r2SCAN predicts that Sr$_2$(OH)$_2$BrCl (space group P3m1) has a nearest neighbours (O–H) of 0.97 Å, a nearest neighbours (Sr–O) of 2.49 Å, a nearest neighbours (H–Cl) of 2.83 Å and a nearest neighbours (H–Br) of 2.91 Å.
r²SCAN+rVV10 gives C$_{13}$H$_9$ClO$_2$ (space group P-1) a nearest neighbours (C–H) of 1.08 Å, a nearest neighbours (C–O) of 1.21 Å, a nearest neighbours (C–C) of 1.38 Å and a nearest neighbours (C–Cl) of 1.74 Å.
r2SCAN predicts that Heusler NdAg2In has a nearest neighbours (Ag–In) of 3.07 Å and a nearest neighbours (Nd–Ag) of 3.07 Å.
r²SCAN+U predicts that NaPbMnO4 (space group Imma) has a nearest neighbours (Mn–O) of 1.97 Å, a nearest neighbours (Pb–O) of 2.16 Å and a nearest neighbours (Na–O) of 2.20 Å.
r2SCAN predicts that ZrFe$_2$SiC (space group Cmcm) has a nearest neighbours (Fe–C) of 1.80 Å, a nearest neighbours (Fe–Si) of 2.31 Å and a nearest neighbours (Zr–C) of 2.46 Å.
r²SCAN+rVV10 gives Ca$_2$SiSe$_4$ (space group P2$_1$/m) a nearest neighbours (Si–Se) of 2.25 Å and a nearest neighbours (Ca–Se) of 2.94 Å.
r²SCAN+U predicts that lead cadmium neptunium oxide (Pb$_2$CdNpO$_6$) (space group P2$_1$/c) has a nearest neighbours (Np–O) of 1.98 Å, a nearest neighbours (Cd–O) of 2.28 Å and a nearest neighbours (Pb–O) of 2.40 Å.
r2SCAN gives CaScP (space group I4/mmm) a nearest neighbours (Sc–P) of 2.83 Å and a nearest neighbours (Ca–P) of 2.97 Å.
r2SCAN predicts that Cu$_3$Cr$_8$GeS$_{16}$ (space group R3m) has a nearest neighbours (Cu–S) of 2.26 Å, a nearest neighbours (Ge–S) of 2.26 Å and a nearest neighbours (Cr–S) of 2.34 Å.
r²SCAN+rVV10 gives Ba$_7$Sb$_3$O$_2$ (space group I4/mmm) a nearest neighbours (Ba–O) of 2.66 Å and a nearest neighbours (Ba–Sb) of 3.48 Å.
r2SCAN gives BaCa$_{10}$Mg$_2$ intermetallic (space group Fmmm) a nearest neighbours (Ca–Mg) of 3.51 Å, a nearest neighbours (Ca–Ca) of 3.53 Å and a nearest neighbours (Ba–Ca) of 4.40 Å.
r²SCAN+U predicts that MnP$_3$O$_9$ (manganese(III) metaphosphate) (space group Cc) has a nearest neighbours (P–O) of 1.47 Å and a nearest neighbours (Mn–O) of 1.90 Å.